Simulation summary

InGaAsSb [P3m1, No. 156]
functional: SCAN
unit cell volume: 113.8 Å³
number of formula units Z: 1

YZr2In [Cmcm, No. 63]
functional: r2SCAN meta-GGA
conventional cell volume: 416.2 Å³
number of atoms in the cell: 16
volume per atom: 26.01 Å³

NaLiS [P4/nmm, No. 129]
functional: DFT (PBEsol)
volume of the conventional unit cell (6 atoms): 103.4 Å³

InBN2 [P-4m2, No. 115]
functional: DFT (PBEsol)
cell volume (4 atoms): 39.63 Å³
volume per atom: 9.907 Å³

InAlAsBi [R3m, No. 160]
functional: r2SCAN meta-GGA
unit cell volume (hexagonal axes, Z = 3): 362.9 Å³

Pd2Ge2S4TeSe [Cm]
functional: vdW-DF-cx
volume of the unit cell (20 atoms): 454.1 Å³

Li2AlH5 [P4/mmm, No. 123]
functional: HSE06 hybrid DFT
conventional cell volume: 79.91 Å³
number of formula units Z: 1

CaRuPtSi2 [I-4m2, No. 119]
functional: LAK
cell volume: 171.2 Å³
number of atoms in the cell: 10